Calculated properties

r2SCAN with HSE06's shift predicts that non-crystalline 32.3In2O3–21.5Ga2O3–29.2SnO2–16.9ZnO (mol%) (remark: a learned potential made the glass) has an optical constant n at 633 nm of 2.060.
r²SCAN gives MoGa (P4/nmm) a N_4d(E_F) of Mo in states/(eV·Mo atom) of 0.70, a N_4s(E_F) of Ga in states/(eV·Ga atom) of 0.061 and a N_4p(E_F) of Ga in states/(eV·Ga atom) of 0.18.
r²SCAN predicts that CuAlBr4 (I-4) (remark: without LO-TO splitting) has a top zone-centre optical mode of 386 cm⁻¹.
r2SCAN+U predicts that TiVO4 (C2/m) has an O a-axis RMS displacement at 298 K of 0.082 Å, an rms displacement u_rms of O along [010] at T = 298 K of 0.088 Å and an rms displacement of O along c at 298 K of 0.080 Å.